Simulation summary

LuO4Y [Cm], substitutional nitrogen impurity at the oxygen site (N_O), crystallographic site 2a located at 0.59, 0, 0.78 by r2SCAN with HSE06 band edges (remark: further charges may be stable) → transition level below conduction band (+3/+1) 5.30 eV, transition level above valence band (+1/0) 2.13 eV, transition level below conduction band (+1/0) 3.73 eV, transition level above valence band (0/-1) 2.65 eV, transition level below conduction band (0/-1) 3.20 eV
Ge, gallium–gallium defect pair (Ga_Ge–Ga_Ge) by HSE06 → transition level below conduction band (0/-1) 0.64 eV
Ca4N4Si [P21/c], nitrogen interstitial (N_i) by r2SCAN with HSE06 band edges (remark: further charges may be stable) → transition level below conduction band (+2/+1) 2.10 eV, transition level above valence band (0/-1) 1.49 eV, transition level below conduction band (0/-1) 0.98 eV
Ba3CdTa2O9 [P-3m1], N on O's site, site 3e at 0.5 0 0 by r2SCAN with HSE06 band edges (remark: further charges may be stable) → transition level below conduction band (+3/+2) 4.15 eV, transition level above valence band (+2/0) 1.76 eV, transition level below conduction band (+2/0) 3.33 eV, transition level above valence band (0/-1) 1.93 eV, transition level below conduction band (0/-1) 3.16 eV